Simulation summary

beta-silver bismuth diselenide by r²SCAN => electron Frohlich coupling 0.520, electron polaron binding 8.9 meV, electron polaron mass 0.20 m_e, hole Frohlich coupling 0.648, hole polaron binding 11 meV, hole polaron mass 0.29 m_e
SrCaGaAl (space group Amm2) by r²SCAN => states at the Fermi level 0.61 per eV per atom
Hf3PtAl3Si2 (space group P-62m) by r²SCAN => nearest neighbours (Pt–Al) 2.55 Å, nearest neighbours (Al–Si) 2.56 Å, nearest neighbours (Hf–Pt) 2.76 Å
Ca3MgAl8 (space group P-4m2) by r²SCAN => mean energy of a set of vacancies 1.18 eV
Bi2Ti4O11 (space group C2/c) by r²SCAN => energy above hull 0.0 meV/atom, cohesive energy 5.96 eV/atom, density 6.24 g/cm³, formation energy with spin-orbit coupling -2.699 eV/atom [lab value: density 6.1 g/cm³ (single crystal, pycnometric)]
Sr10MnRu4O20 (space group I4/m), double counting: following, bands: pbesol, kelvin: 600 by PBEsol+DMFT at 600 K => magnetic ions' share of the states at the poorer edge of the gap by DMFT, taken as 0 if there is no gap or a wide band sets it 0.00 %
melt-quenched amorphous zirconium tantalum silicon oxide (Ta/(Zr+Ta+Si) = 0.09, Si/(Zr+Ta+Si) = 0.06) by r2SCAN+rVV10 (remark: a learned potential made the glass) => density 5.664 g/cm³, Young's modulus 139 GPa, mean coordination of the cations 6.39, mean bond length 2.107 Å, formation energy -3.56 eV/atom
triclinic cupric tungstate by r²SCAN => electron mass (at 15° from the normal to the ac plane) 3.8 m_e, electron mass (at 41° from the normal to the bc plane) 7.3 m_e, electron mass (at 41° from a) 28 m_e
WTiSiC3 (space group P3m1), (11-20) surface, slab thickness = 6.3 Å by GGA-PBEsol => work function 4.17 eV
Ta5WMn4 (space group P4/mmm) by r²SCAN => elastic constant (C11) 433 GPa, elastic constant (C12) 173 GPa, elastic constant (C13) 151 GPa, elastic constant (C33) 459 GPa, elastic constant (C44) 91.8 GPa, elastic constant (C66) 88.4 GPa
ML HfS2/Ta2Se interface by r2SCAN+rVV10 => unrelaxed work of separation 0.365 J/m², spacing 3.19 Å, work function of the contact 3.78 eV, change of vacuum level on adding the sheet 1.31 eV
ordered Ge0.75Si0.25 (space group P-4m2), +1.5% [001] uniaxial strain by r²SCAN => mean transverse strain -0.388 %
La4PdPt3 (space group Pmm2) by r²SCAN => bulk modulus 84 GPa
YbRu2Si2 (space group I4/mmm) by r²SCAN => interband ε2 (3 eV) 9.8, interband ε2 (5 eV) 7.8
MnCuAu2 (space group Fm-3m) by r²SCAN => plasma frequency 6.02 eV, rms Fermi velocity 8.58 ×10⁵ m/s, resistivity times mean free path 12.0 ×10⁻¹⁶ Ω m²
Na2In2IrO6 (space group C2/m) by r²SCAN => magnetisation 0.081 T